Calculated properties

CaY₂HfN₄ [P2/m, #10] by r2SCAN => absorption cross section per unit volume of a small sphere in water from 400 to 700 nm 9.8 μm²/μm³, absorption cross section per unit volume of a small sphere in water from 700 to 1350 nm 3.0 μm²/μm³
Y₂Zn₅In [Cmcm, #63] by r2SCAN => absorption cross section per unit volume of a small sphere in water from 400 to 700 nm 18 μm²/μm³, absorption cross section per unit volume of a small sphere in water from 700 to 1350 nm 5.6 μm²/μm³
SrPtGa [P6₃/mmc, #194] by r2SCAN => absorption cross section per unit volume of a small sphere in water from 400 to 700 nm 27 μm²/μm³, absorption cross section per unit volume of a small sphere in water from 700 to 1350 nm 13 μm²/μm³
ScRhSn₂ [Cmcm, #63] by r2SCAN => absorption cross section per unit volume of a small sphere in water from 400 to 700 nm 13 μm²/μm³, absorption cross section per unit volume of a small sphere in water from 700 to 1350 nm 5.2 μm²/μm³
Ba2IrPdAl4 [Amm2] by r2SCAN => absorption cross section per unit volume of a small sphere in water from 400 to 700 nm 27 μm²/μm³, absorption cross section per unit volume of a small sphere in water from 700 to 1350 nm 7.4 μm²/μm³
Ca₂Zn₅Ge₃ [Ibam, #72] by r2SCAN => absorption cross section per unit volume of a small sphere in water from 400 to 700 nm 11 μm²/μm³, absorption cross section per unit volume of a small sphere in water from 700 to 1350 nm 5.2 μm²/μm³
VS2 [R-3m] by r²SCAN+rVV10 => absorption cross section per unit volume of a small sphere in water from 400 to 700 nm 16 μm²/μm³, absorption cross section per unit volume of a small sphere in water from 700 to 1350 nm 5.3 μm²/μm³
CaY2Al9 [R-3m] by r2SCAN => absorption cross section per unit volume of a small sphere in water from 400 to 700 nm 11 μm²/μm³, absorption cross section per unit volume of a small sphere in water from 700 to 1350 nm 3.2 μm²/μm³
Ba₂Au₄Ga₃Ge [P4̄m2, #115] by r2SCAN => absorption cross section per unit volume of a small sphere in water from 400 to 700 nm 22 μm²/μm³, absorption cross section per unit volume of a small sphere in water from 700 to 1350 nm 4.8 μm²/μm³
SrC₁₈ [P6̄2m, #189] by r²SCAN+rVV10 => absorption cross section per unit volume of a small sphere in water from 400 to 700 nm 21 μm²/μm³, absorption cross section per unit volume of a small sphere in water from 700 to 1350 nm 17 μm²/μm³
L21 Ni₂ZrIn by r2SCAN => absorption cross section per unit volume of a small sphere in water from 400 to 700 nm 14 μm²/μm³, absorption cross section per unit volume of a small sphere in water from 700 to 1350 nm 7.6 μm²/μm³
HfNbSn₄ [I4/mcm, #140] by r2SCAN => absorption cross section per unit volume of a small sphere in water from 400 to 700 nm 12 μm²/μm³, absorption cross section per unit volume of a small sphere in water from 700 to 1350 nm 4.4 μm²/μm³